Calculated properties

| formula | symmetry | method | result |
|---|---|---|---|
| Li5NpO6 | P3_112 | r2SCAN | cell volume 340.6 Å³; number of atoms in the cell 36; volume per atom 9.460 Å³ |
| CsLiGeF6 | P312 | PBEsol+D3(BJ) | volume of the conventional unit cell (Z = 1) 146.4 Å³; volume per atom 16.26 Å³ |
| AsSbSTe2 | C2/m | PBE | volume of the unit cell (Z = 4) 591.2 Å³ |
| Pb5O4S | Pmmn | r²SCAN+rVV10 | unit cell volume 429.4 Å³; number of atoms in the cell 20 |
| Rb2HfCl2Br4 | C2/m | PET-MAD-S 1.6+D3(BJ) (machine-learned potential) | conventional cell volume (18 atoms) 565.3 Å³ |
| Mn5Pt | P-62m | optB88-vdW | unit cell volume 68.76 Å³; number of atoms in the cell 6 |
| Cu3Bi | Fm-3m | PBE+D3(BJ) | volume of the conventional unit cell 253.7 Å³; number of atoms in the cell 16; volume per atom 15.85 Å³ |
| W3GeSi5 | Fmm2 | PBE | volume of the unit cell 503.7 Å³; number of atoms in the cell 36 |
| SrPdZnGe2 | I-4m2 | PBEsol | cell volume 192.9 Å³; number of formula units Z 2 |
| ordered Hg0.5Zn0.5S | Cm | PBEsol | unit-cell volume (16 atoms) 352.3 Å³ |
| CsRbK2OI2 | I4mm | LDA | conventional cell volume (Z = 2) 492.6 Å³; volume per atom 35.18 Å³ |
| Ge4SiS6 | Cc | r²SCAN+rVV10 | cell volume 1041 Å³; number of atoms in the cell 44 |